Calculated properties

We ran r2SCAN meta-GGA on iron-57 Mössbauer spectra of ScTi4Fe5 intermetallic [P4/mmm, No. 123] and found that its average isomer shift relative to α-Fe is -0.26 mm/s.